Task: estimate the r2SCAN result for ZrY3N4 (space group #65).
Answer: rms group velocity of electrons at the Fermi energy 9.19 10⁵ m/s, a-axis plasma frequency 4.90 eV, ω_p (E ∥ b) 4.67 eV and intraband plasma frequency for c-axis polarisation 5.02 eV